Computed values

MoReS4 [P-6m2] by vdW-DF => cell volume 119.4 Å³, number of formula units Z 1